Formula & Space group & System & Method & Remark & Result \\
\hline
monoclinic MgRuO$_4$ & No. 13 & - & HSE & - & electronic permittivity 6.53; refractive index 2.55; birefringence 0.530; reflectance below the gap 0.191; electronic polarisability 9.95 Å³ per formula unit \\
β-tin tetraborate & - & Sn self-interstitial, at the chemical potential limit most favorable to the defect & r²SCAN with HSE06 band edges & further charges may be stable & formation energy with Fermi level in mid gap 7.09 eV \\
BiScUO6 & P-31c & - & r²SCAN & - & energy above hull 57 meV/atom; cohesive energy 6.07 eV/atom; density 7.50 g/cm³; formation energy with spin-orbit coupling -2.837 eV/atom \\
monoclinic Cd$_2$Mg$_2$SeS$_3$ & No. 5 & - & r²SCAN & - & lowest optical phonon at the zone centre (negative if imaginary) 63.16 cm⁻¹ \\